Ta5Pd (Cmmm)
functional: EAM (force field)
volume of the unit cell (12 atoms): 215.0 Å³

CsAu (Fm-3m)
functional: PBE
unit-cell volume: 410.3 Å³
number of atoms in the cell: 8
volume per atom: 51.29 Å³

Li7Zn (Fm-3m)
functional: MS2
volume of the conventional unit cell: 563.8 Å³
number of atoms in the cell: 32

Ca3InO (Pm-3m)
functional: PBEsol
cell volume (5 atoms): 112.3 Å³

Ba3NiRu2Ir3As6 (F222)
functional: PET-OMat-S (machine-learned potential)
unit cell volume: 1304 Å³
number of atoms in the cell: 60

HfTaSe4 (C2/m)
functional: rev-vdW-DF2
unit cell volume (12 atoms): 277.4 Å³

MoWGe4 (Cmmm)
functional: WC
unit cell volume: 179.9 Å³
number of formula units Z: 2

YCrPt6 (P4/mmm)
functional: LDA
cell volume V: 122.2 Å³
number of atoms in the cell: 8

ScOBr (R-3m)
functional: r2SCAN+D4
cell volume (hexagonal axes, Z = 6): 321.8 Å³
volume per atom: 17.88 Å³

ε-TiO
functional: HSE06
unit cell volume: 60.58 Å³
number of formula units Z: 3
volume per atom: 10.10 Å³

CeAgGe (P63mc)
functional: PBEsol
conventional cell volume: 129.4 Å³
number of atoms in the cell: 6

WMo3N2 (Imm2)
functional: MACE-MPA-0 (machine-learned potential)
cell volume (12 atoms): 147.0 Å³